Computed values

Q: What does DFT (r2SCAN) give for Nb4Rh3Ir (Pmmm)?
A: The modulus of rigidity (G) is 87.8 GPa, the elastic modulus is 235 GPa, the Poisson ratio (ν) is 0.34, the density ρ is 11.5 g/cm3, the bulk modulus B is 244 GPa and the universal anisotropy is 1.5.

Q: What does DFT (r2SCAN) give for Gd3ReO8 (P21/c)?
A: The critical temperature for antiferromagnetic order is 3.6 K, the mean-field transition temperature TMF is 7.6 K, the Curie–Weiss temperature is -9.9 K, the magnon bandwidth W is 0.59 meV, the max. magnon speed is 0.14 km/s and the lowest magnon propagation speed is 0.07 km/s.

Q: What does DFT (r2SCAN) give for ZnAu2Ga (P63/mmc) (at 5 GPa)?
A: The cell length a is 4.277 Å, the cell length c is 8.470 Å, the density ρ is 13.09 g/cm3, the ⟨dNN⟩ is 2.644 Å, the shortest Ga–X distance (X in the first shell) is 2.590 Å and the first-shell Ga bond distance (max.) is 2.590 Å.

Q: What does r2SCAN+rVV10 give for ZnSiN2(010) (Pna21) deposited on Ca2Al2O5(010) (Ima2)?
A: The ideal work of separation (W_sep) is 2.45 J m-2, the shortest interatomic distance across the interface is 1.67 Å and the interfacial dipole is 0.359 eV.